Simulation summary

Cu2Si4TiZr [P4mm] / HSE03 / DOS within ~0.2 eV of E_F: 0.382 states/eV per atom
NiRhV2 [Cmcm] / DFT (r2SCAN) / DOS within ~0.2 eV of E_F: 0.977 states/eV per atom